Computed values

rubidium copper trifluoride [#221] by CHGNet 0.3.0 (machine-learned potential) -> unit cell volume (5 atoms) 70.66 Å³
Cu3Ni3Sb2 [#25] by r2SCAN meta-GGA -> unit-cell volume (8 atoms) 107.0 Å³
Mg6P3As [R-3m] by DFT (PBEsol) -> cell volume (hexagonal axes) 656.2 Å³, number of atoms in the cell 30
CoIr2Mo [#40] by DFT (PBEsol) -> cell volume V 213.3 Å³, number of formula units Z 4, volume per atom 13.33 Å³
AlPt [#123] by PET-OMat-S (machine-learned potential) -> conventional cell volume 29.52 Å³, number of atoms in the cell 2
ZrSiCSn [#25] by DFT (PBE) -> volume of the conventional unit cell 75.59 Å³, number of atoms in the cell 4
NiKRb2O3 [#14] by PBE+U -> unit cell volume 555.0 Å³, number of formula units Z 4
Mn2Rb3I8 [#166] by r2SCAN+U+rVV10 -> unit-cell volume (hexagonal axes, 39 atoms) 1714 Å³
CoFeMn2 [#123] by SevenNet-0 (machine-learned potential) -> unit cell volume (8 atoms) 89.95 Å³
Li2AgIn [F-43m] by HSE06 hybrid DFT -> conventional cell volume (16 atoms) 284.1 Å³
AlFeCsH6 [#149] by r2SCAN meta-GGA -> unit cell volume 105.6 Å³, number of atoms in the cell 9
SnRhCoSc [#216] by r2SCAN meta-GGA -> conventional cell volume 254.4 Å³, number of formula units Z 4, volume per atom 15.90 Å³
CH7N7O4 [Pc] by r2SCAN+D3(BJ) -> unit cell volume (Z = 2) 339.6 Å³, volume per atom 8.937 Å³
ruthenium aluminide [#166] by DFT (PBEsol) -> volume of the unit cell (hexagonal axes, 6 atoms) 79.09 Å³
Zn2STe [#156] by HSE06 hybrid DFT -> unit cell volume 194.8 Å³, number of formula units Z 2, volume per atom 24.35 Å³
Zr2HfN3 [#187] by HSE06 hybrid DFT -> unit cell volume 141.3 Å³, number of atoms in the cell 12, volume per atom 11.78 Å³